First-principles data

* Ra2PdZrO6 (R3m): r2SCAN high-frequency dielectric constant 5.09, min. optical phonon freq. 60 cm⁻¹, maximum zone-center phonon frequency with LO-TO splitting 791 cm⁻¹, highest principal index of refraction 2.39, max. principal BEC of Zr 7.62 e
* hexagonal K2Th2P3F (P-6m2): r2SCAN high-frequency dielectric constant 7.40, wavenumber of the lowest optical phonon at the Γ point 27 cm⁻¹, maximum zone-center phonon frequency with LO-TO splitting 308 cm⁻¹, lowest IR-active phonon frequency 59 cm⁻¹, Δn(0) 1.99
* tetragonal Tl2PbSiTe4 (I-42m): r2SCAN high-frequency dielectric constant 11.82
* monoclinic BaWO2F4 (Cm): r2SCAN high-frequency dielectric constant 2.72, wavenumber of the lowest optical phonon at the Γ point -31 cm⁻¹, maximum zone-center phonon frequency with LO-TO splitting 993 cm⁻¹
* cubic Na3VS4 (I-43m): r2SCAN high-frequency dielectric constant 5.53
* K2Pd3Te4 (R-3m): r2SCAN high-frequency dielectric constant 8.18
* trigonal Na2Sb(AsF6)F6 (P312): r2SCAN high-frequency dielectric constant 1.88, wavenumber of the lowest optical phonon at the Γ point 50 cm⁻¹, maximum zone-center phonon frequency with LO-TO splitting 743 cm⁻¹
* orthorhombic ThSe2 (Amm2): r2SCAN high-frequency dielectric constant 9.96, min. optical phonon freq. 31 cm⁻¹, maximum zone-center phonon frequency with LO-TO splitting 225 cm⁻¹, total width Δω of the hyperbolic spectral ranges 133 cm⁻¹, lowest IR-active phonon frequency 31 cm⁻¹
* tetragonal CoTaO4 (I4_1md): r2SCAN high-frequency dielectric constant 7.23, min. optical phonon freq. 121 cm⁻¹, maximum zone-center phonon frequency with LO-TO splitting 867 cm⁻¹, highest principal index of refraction 2.72, max. principal BEC of Ta 7.91 e
* rhombohedral SrBiO3 (R3): r2SCAN high-frequency dielectric constant 7.06, wavenumber of the lowest optical phonon at the Γ point 90 cm⁻¹, maximum zone-center phonon frequency with LO-TO splitting 545 cm⁻¹, average polar-mode frequency ⟨ω⟩ 145 cm⁻¹
* PbClF (P31m): r2SCAN high-frequency dielectric constant 4.43
* tetragonal Rb2LiScF6 (P4/mmm): r2SCAN high-frequency dielectric constant 2.22, wavenumber of the lowest optical phonon at the Γ point 46 cm⁻¹, maximum zone-center phonon frequency with LO-TO splitting 579 cm⁻¹, average polar-mode frequency ⟨ω⟩ 64 cm⁻¹